Computed values

[vdW-DF-cx] AuCu2InSn4 (P-3m1, #164), substitutional Ni on the Cu site (Ni_Cu), 1-in-8 replacement (remark: doubtful: it includes the strain energy of another functional's geometry): substitution energy = -0.5 eV